Computed values

rhombohedral RbLuS2 (No. 166), at T = 300 K by r²SCAN+rVV10 → median free path ℓ of the phonons that carry heat 29 nm, median group velocity of heat-carrying phonons 1.9 km/s, median relaxation time of heat-carrying phonons 15 ps